Computed values

formula  symmetry  method  result
orthorhombic YPt2Cu3  Imm2  DFT-r2SCAN  unscreened intraband plasma energy 3.70 eV; minimum unscreened plasma energy over polarizations 3.06 eV; negative of the ratio of the real to the imaginary part of the permittivity at 633 nm 0.11; solar energy absorption of an opaque layer 40 %; VLT (10 nm film) 22 %; width of the energy range where the principal components of Re ε differ in sign 0.00 eV
orthorhombic LaYAg3  Cmcm  DFT-r2SCAN  unscreened intraband plasma energy 3.49 eV; minimum unscreened plasma energy over polarizations 2.98 eV; lowest plasmon energy 10.56 eV; negative of the ratio of the real to the imaginary part of the permittivity at 633 nm 0.73; solar energy absorption of an opaque layer 34 %; VLT (10 nm film) 41 %